Formula	Symmetry	Theory	Remark	Result
orthorhombic K2Mn3S4	C222	GGA-PBE	-	magnetic moment 5.00 μB/formula unit
TlH2PO4	Pca21	r2SCAN+rVV10	-	total spin moment per formula unit 0.00 μB
orthorhombic GdPd	Cmcm	r²SCAN	the magnetic order is undecided	total spin moment 7.43 μB per formula unit
cubic BrSeW	F-43m	r²SCAN	-	magnetic moment 0.00 μB/formula unit
orthorhombic CsInSe2	Immm	r2SCAN+rVV10	-	net moment 0.00 μB/formula unit
monoclinic C4CoFeMn2	C2	r²SCAN	another spin order may be lower	net moment 4.15 μB/formula unit
monoclinic AuFe16Ir	C2/m	r²SCAN	another spin order may be lower	total spin moment 43.76 μB per formula unit
tetragonal NpO5Rb4	I4	r2SCAN+U	-	total magnetic moment 0.00 μB/formula unit